Computed values

In₃RuY₄ (Im-3m); r²SCAN; current spin polarization P (majority minus minority) 0.00 %; smallest unscreened plasma frequency for any polarisation direction 2.94 eV; intraband plasma frequency maximised over crystal directions 2.94 eV; ρ_0λ 19.8 10⁻¹⁶ Ω m²; (ρλ)_min (best transport axis) 19.8 10⁻¹⁶ Ω m²; worst-axis ρλ product 19.8 10⁻¹⁶ Ω m²
Bi₂Sr (P2₁/m); r2SCAN+rVV10; current spin polarization P (majority minus minority) 0.00 %; Fermi velocity (RMS average) 5.05 10⁵ m/s; smallest unscreened plasma frequency for any polarisation direction 1.27 eV; ρ_0λ 59.2 10⁻¹⁶ Ω m²; (ρλ)_min (best transport axis) 40.9 10⁻¹⁶ Ω m²; worst-axis ρλ product 137.0 10⁻¹⁶ Ω m²
BaGaSi₅ (Pnma); r²SCAN; current spin polarization P (majority minus minority) 0.00 %; smallest unscreened plasma frequency for any polarisation direction 0.90 eV; intraband plasma frequency maximised over crystal directions 5.80 eV; ρ_0λ 37.9 10⁻¹⁶ Ω m²; (ρλ)_min (best transport axis) 14.1 10⁻¹⁶ Ω m²; worst-axis ρλ product 362.2 10⁻¹⁶ Ω m²
Bi₂SbTe (R-3m); r2SCAN+rVV10; current spin polarization P (majority minus minority) 0.00 %; Fermi velocity (RMS average) 11.62 10⁵ m/s; smallest unscreened plasma frequency for any polarisation direction 8.33 eV; ρ_0λ 8.4 10⁻¹⁶ Ω m²; (ρλ)_min (best transport axis) 8.0 10⁻¹⁶ Ω m²; worst-axis ρλ product 8.6 10⁻¹⁶ Ω m²
Sc2PdGe (Fm-3m); r²SCAN; current spin polarization P (majority minus minority) 0.00 %; smallest unscreened plasma frequency for any polarisation direction 4.19 eV; intraband plasma frequency maximised over crystal directions 4.19 eV; ρ_0λ 14.7 10⁻¹⁶ Ω m²; (ρλ)_min (best transport axis) 14.7 10⁻¹⁶ Ω m²; worst-axis ρλ product 14.7 10⁻¹⁶ Ω m²
Cu4BeZn3 (P4/mmm); r²SCAN; current spin polarization P (majority minus minority) 0.00 %; smallest unscreened plasma frequency for any polarisation direction 8.22 eV; intraband plasma frequency maximised over crystal directions 8.66 eV; ρ_0λ 8.2 10⁻¹⁶ Ω m²; (ρλ)_min (best transport axis) 7.8 10⁻¹⁶ Ω m²; worst-axis ρλ product 9.1 10⁻¹⁶ Ω m²
ScRh2Sn2 (Pmmn); r²SCAN; current spin polarization P (majority minus minority) 0.00 %; smallest unscreened plasma frequency for any polarisation direction 2.59 eV; intraband plasma frequency maximised over crystal directions 4.50 eV; ρ_0λ 21.7 10⁻¹⁶ Ω m²; (ρλ)_min (best transport axis) 16.1 10⁻¹⁶ Ω m²; worst-axis ρλ product 45.8 10⁻¹⁶ Ω m²
zirconium silicon telluride (P4/nmm); r2SCAN+D4; current spin polarization P (majority minus minority) 0.00 %; Fermi velocity (RMS average) 7.15 10⁵ m/s; ħω_p,a 4.19 eV; b-axis plasma frequency 4.19 eV; c-axis plasma frequency 1.32 eV; smallest unscreened plasma frequency for any polarisation direction 1.32 eV